Formula	Space group	Theory	Result
Hf3Ir2PdGaAl2	Amm2	GGA-PBEsol	unit cell volume (Z = 2) 301.9 Å³
C12H16CuN2O8	P-1	r²SCAN+rVV10	unit cell volume 332.7 Å³; number of atoms in the cell 39; volume per atom 8.530 Å³
α-Sn	Fd-3m	r²SCAN	unit cell volume 283.3 Å³; number of atoms in the cell 8; volume per atom 35.42 Å³
Cs2F5Mn	P4/mmm	HSE	unit cell volume (8 atoms) 178.9 Å³
HfO12Si3Ti2	P1	MACE-MPA-0 (machine-learned potential)	unit cell volume (18 atoms) 305.5 Å³
Al3Nb4	P6/mmm	TM	unit cell volume (7 atoms) 115.9 Å³; volume per atom 16.56 Å³
AsB6P2Sb3	P3m1	GGA-PBEsol	unit cell volume 179.4 Å³; number of formula units Z 1; volume per atom 14.95 Å³
La3Ni6Zn5	Immm	r²SCAN	unit cell volume 472.1 Å³; number of formula units Z 2; volume per atom 16.86 Å³